{"formula": "LiLa4AuO8", "sg": "No. 65", "xc": "GGA-PBEsol", "volume of the unit cell (28 atoms) [Å³]": 403.9}
{"formula": "TiMoRuCo", "sg": "No. 47", "xc": "GGA-PBE", "unit cell volume [Å³]": 55.86, "number of atoms in the cell": 4}
{"formula": "Cd3PbTe4", "sg": "Pm-3m", "xc": "GGA-PBEsol", "unit cell volume (Z = 1) [Å³]": 228.6, "volume per atom [Å³]": 28.57}
{"formula": "PbGe2SeTe2", "sg": "No. 156", "xc": "rVV10", "unit cell volume (Z = 1) [Å³]": 178.8}
{"formula": "LaAgOS", "sg": "No. 156", "xc": "GGA-PBE", "volume of the conventional unit cell [Å³]": 90.56, "number of atoms in the cell": 4}
{"formula": "InGaSb2", "sg": "No. 26", "xc": "r2SCAN meta-GGA", "unit cell volume [Å³]": 255.1, "number of formula units Z": 2}
{"formula": "LiCaNpO5", "sg": "C2/c", "xc": "r2SCAN meta-GGA", "cell volume V [Å³]": 444.2, "number of formula units Z": 4, "volume per atom [Å³]": 13.88}
{"formula": "Ga8As7Sb", "sg": "No. 115", "xc": "r2SCAN meta-GGA", "unit cell volume [Å³]": 375.4, "number of formula units Z": 1, "volume per atom [Å³]": 23.46}
{"formula": "NaBa2ReO6", "sg": "No. 148", "xc": "GGA-PBE", "cell volume V (hexagonal axes, 30 atoms) [Å³]": 444.9}
{"formula": "AgAu2Sc3O6", "sg": "No. 63", "xc": "HSE06 hybrid DFT", "unit-cell volume [Å³]": 664.3, "number of formula units Z": 4}
{"formula": "TiCr2Ag9", "sg": "No. 123", "xc": "GGA-PBEsol", "unit cell volume (Z = 1) [Å³]": 199.6}
{"formula": "Hf3S", "sg": "No. 167", "xc": "r2SCAN meta-GGA", "unit cell volume (hexagonal axes) [Å³]": 495.9, "number of atoms in the cell": 24}
{"formula": "TiTeSe", "sg": "No. 8", "xc": "DFT-LDA", "unit cell volume (Z = 6) [Å³]": 415.2}
{"formula": "Ni2SiAs", "sg": "No. 14", "xc": "r2SCAN meta-GGA", "unit cell volume (16 atoms) [Å³]": 210.4}
{"formula": "Mo3S4", "sg": "R-3", "xc": "CHGNet 0.3.0 (machine-learned potential)", "unit cell volume (hexagonal axes) [Å³]": 836.4, "number of atoms in the cell": 42, "volume per atom [Å³]": 19.91}
{"formula": "B2NP", "sg": "P-6m2", "xc": "r2SCAN+rVV10", "unit cell volume [Å³]": 49.34, "number of atoms in the cell": 4}
{"formula": "Ti2Co4BeSi", "sg": "No. 141", "xc": "r2SCAN meta-GGA", "unit cell volume [Å³]": 360.6, "number of formula units Z": 4}
{"formula": "Ba2CoWO6", "sg": "Fm-3m", "xc": "r2SCAN+U", "cell volume [Å³]": 536.4, "number of atoms in the cell": 40}
{"formula": "C10H6CrO5", "sg": "No. 2", "xc": "r2SCAN+rVV10", "unit cell volume (44 atoms) [Å³]": 466.8}
{"formula": "TiRu4Al3", "sg": "No. 65", "xc": "GGA-PBEsol", "remark": "doubtful: it relaxed to a cell whose proportions differ from the given one's by over 8%", "unit-cell volume [Å³]": 430.9, "number of formula units Z": 4}
{"formula": "Nb2Co2GeGa", "sg": "Pmc21", "xc": "MACE-MPA-0 (machine-learned potential)", "unit cell volume [Å³]": 172.1, "number of formula units Z": 2}
{"formula": "BeInAl2SiN5", "sg": "No. 1", "xc": "HSE06 hybrid DFT", "unit cell volume [Å³]": 206.6, "number of atoms in the cell": 20, "volume per atom [Å³]": 10.33}
{"formula": "CuAlSSe", "sg": "No. 160", "xc": "r2SCAN meta-GGA", "conventional cell volume (hexagonal axes) [Å³]": 242.6, "number of atoms in the cell": 12}
{"formula": "MgHgF3", "sg": "R-3m", "xc": "r2SCANh", "cell volume V (hexagonal axes, 30 atoms) [Å³]": 372.6, "volume per atom [Å³]": 12.42}
{"formula": "Rb3AuSeS", "sg": "R3c", "xc": "PET-OMAD-S (machine-learned potential)", "volume of the conventional unit cell (hexagonal axes, 36 atoms) [Å³]": 1310}
{"formula": "rock salt MnO", "sg": "No. 225", "xc": "r2SCAN+U", "cell volume (Z = 4) [Å³]": 87.60}
{"formula": "HfTiW2Si4", "sg": "No. 6", "xc": "PET-OMat-S (machine-learned potential)", "cell volume [Å³]": 120.3, "number of formula units Z": 1}
{"formula": "ZnAl", "sg": "P63/mmc", "xc": "r2SCAN meta-GGA", "volume of the unit cell [Å³]": 181.7, "number of formula units Z": 6}
{"formula": "Au2Ag3", "sg": "No. 71", "xc": "GGA-PBEsol", "volume of the conventional unit cell [Å³]": 167.3, "number of atoms in the cell": 10}
{"formula": "Zr3Ir", "sg": "No. 223", "xc": "MACE-MPA-0 (machine-learned potential)", "volume of the conventional unit cell (Z = 2) [Å³]": 162.4}
{"formula": "Ge2TeSe", "sg": "No. 160", "xc": "r2SCAN+D4", "volume of the unit cell (hexagonal axes) [Å³]": 306.2, "number of formula units Z": 3, "volume per atom [Å³]": 25.52}
{"formula": "SbAsSe", "sg": "No. 12", "xc": "r2SCAN+D3(BJ)", "volume of the unit cell (Z = 4) [Å³]": 317.7}